First-principles data

At the PET-MAD-S 1.6 (machine-learned potential) level, MgSiB₄ [P6/mmm] shows an average volume per atom of 9 Å³/atom.